When Cu2GaY3 (P4/mmm, #123) is calculated with r²SCAN, the shortest Y–Cu distance is 3.00 Å and the shortest Y–Ga distance is 3.08 Å.